DFT results

Formula, Symmetry, Method, Calculated onset–gap separation (E_onset − E_gap) [eV], Direct absorption edge (α = 10 μm⁻¹) [eV], Direct optical absorption coefficient α at λ = 589 nm [per μm], Ideal solar cell efficiency for a 0.5 μm thick absorber with direct absorption only [%]
Eu2TeI2, R-3m, r2SCAN+rVV10 shifted to the HSE06 gap, 0.27, 2.24, 0.00, 15.2